Simulation summary

[DFT (r2SCAN)] Rh7IrAl8 (space group #123): volume of the conventional unit cell (Z = 1) = 211.7 Å³
[DFT (r2SCAN)] MgNi2 (space group #194): unit-cell volume = 154.0 Å³, number of formula units Z = 4
[SevenNet-0 (machine-learned potential)] LaPtSi2 (space group #63): unit cell volume (Z = 4) = 318.3 Å³
[r2SCAN+rVV10] K2Zn(N3)N (space group #123): volume of the unit cell = 544.6 Å³, number of formula units Z = 4